First-principles data

PtBi2 (P6_3/mmc) by DFT-r2SCAN → crystallographic density Dx 11.13 g/cc, cohesive energy Ec 3.62 eV atom⁻¹, density of states at the Fermi level 0.51 per eV per atom [experiment: PtBi2 (pyrite, Pa-3): density 13.526 g/cm³ (298 K)]